compound & space group & theory & remark & energy relative to competing phases [meV atom⁻¹] \\
\hline
RbCuTeS3 & P213 & r2SCAN+rVV10 & - & 29 \\
BaSrOs$_{2}$Ir$_{2}$B$_{4}$ & P$\bar{4}$m2, No. 115 & DFT (r2SCAN) & with spin-orbit coupling & 41 \\
NaSc26Bi13 & I4/mmm & r2SCAN+rVV10 & with spin-orbit coupling & 41 \\